Computed values

At the rVV10 level, Na2PtBr6 (R-3, No. 148) shows a unit cell volume (hexagonal axes, 27 atoms) of 749.5 Å³.

At the PBE level, NaGe3P3 (Pmc21, No. 26) shows a volume of the unit cell of 328.4 Å³ and a number of formula units Z of 2.

According to LDA, MgZn3S2Se2 (Amm2, No. 38) has a conventional cell volume of 335.4 Å³ and a number of formula units Z of 2.

According to PBEsol, ZnRuGa (Cmcm) has a conventional cell volume (Z = 4) of 164.1 Å³.

At the r2SCAN+D3(BJ) level, YTaO4 (P-4m2, No. 115) shows a cell volume V (6 atoms) of 67.73 Å³.

At the r2SCAN level, Tb2CdS4 (Pnma) shows a volume of the conventional unit cell of 711.5 Å³ and a number of atoms in the cell of 28.

According to PBEsol, Zr2TiGa3 (P4/mmm, No. 123) has a unit cell volume of 104.1 Å³ and a number of formula units Z of 1.

At the PBEsol level, Ni2CuInBi (P3m1, No. 156) shows a unit cell volume (5 atoms) of 83.06 Å³ and a volume per atom of 16.61 Å³.

At the HSE06 level, Ga23ReB8N32 (P1, No. 1) shows a conventional cell volume of 667.5 Å³, a number of formula units Z of 1 and a volume per atom of 10.43 Å³.

According to r2SCAN+rVV10, RbCaGeBr5 (C2/c, No. 15) has a unit cell volume of 1130 Å³ and a number of formula units Z of 4.

According to r2SCAN+rVV10, K23Bi9O24 (Cm, No. 8) has a unit-cell volume (112 atoms) of 2376 Å³.

At the r2SCAN level, Zr6CoAl2 (P-62m) shows a unit cell volume (9 atoms) of 181.6 Å³ and a volume per atom of 20.18 Å³.

At the r2SCAN+rVV10+SOC level, Mg3Sc4Ta (P4/mmm, No. 123) shows a volume of the conventional unit cell (8 atoms) of 178.9 Å³.

At the r2SCAN level, Lu2Si2O7 (Fd-3m, No. 227) shows a volume of the unit cell (88 atoms) of 865.0 Å³.

According to r2SCAN+rVV10, CaNi4Sn2 (I4/mcm, No. 140) has a volume of the unit cell (28 atoms) of 450.0 Å³.

According to PET-OMat-S (machine-learned potential), Pb2SeTe (P-4m2, No. 115) has a unit cell volume of 179.5 Å³ and a number of atoms in the cell of 4.

At the LDA level, PdNiIn2 (P4/mmm, No. 123) shows a cell volume of 62.28 Å³ and a number of atoms in the cell of 4.

According to r2SCAN, InSn (I41md, No. 109) has a unit cell volume of 220.1 Å³, a number of formula units Z of 4 and a volume per atom of 27.51 Å³.

At the PET-OMat-S (machine-learned potential) level, Sc2Mo2C3 (C2/m, No. 12) shows a unit cell volume (Z = 2) of 183.2 Å³ and a volume per atom of 13.08 Å³.

At the PBEsol level, Y2TiNiSi2 (P-4m2, No. 115) shows a cell volume (Z = 1) of 110.6 Å³ and a volume per atom of 18.44 Å³.

At the r2SCAN+D3(BJ) level, SiSe2 (C2/c, No. 15) shows a conventional cell volume (Z = 4) of 335.9 Å³ and a volume per atom of 27.99 Å³.

At the MEAM (force field) level, Mn6Fe3Co2Ni (Cm, No. 8) shows a unit cell volume of 283.3 Å³ and a number of formula units Z of 2.

According to SevenNet-l3i5 (machine-learned potential), In2PAs (Pm) has a volume of the conventional unit cell (12 atoms) of 336.3 Å³.

According to r2SCAN+U, Li2GeVO5 (P4/nmm, No. 129) has a volume of the conventional unit cell of 191.0 Å³ and a number of formula units Z of 2.

According to OFR2, Nb3Au2 (I4/mmm) has a volume of the unit cell of 173.5 Å³ and a number of formula units Z of 2.

According to MACE-MPA-0 (machine-learned potential), NiPtGeSi (Pmn21, No. 31) has a unit cell volume (Z = 2) of 117.0 Å³.

At the PET-OMAD-S (machine-learned potential) level, Pt8AgPd3Ge4 (Cm, No. 8) shows a conventional cell volume of 481.7 Å³, a number of atoms in the cell of 32 and a volume per atom of 15.05 Å³.

According to r2SCAN, TaNbO4 (P21, No. 4) has a unit-cell volume of 140.3 Å³ and a number of formula units Z of 2.

According to r2SCAN, TlGaTe2 (I4/mcm, No. 140) has a conventional cell volume of 504.3 Å³, a number of formula units Z of 4 and a volume per atom of 31.52 Å³.

At the MACE-MPA-0 (machine-learned potential) level, Pb3Ta2O8 (R-3m, No. 166) shows a cell volume (hexagonal axes) of 655.5 Å³ and a number of formula units Z of 3.

At the LDA level, ZrSi3O8 (Cmmm, No. 65) shows a conventional cell volume (Z = 2) of 212.0 Å³.

According to r2SCAN, ZnSi2As2 (P2221, No. 17) has a volume of the conventional unit cell (10 atoms) of 220.3 Å³.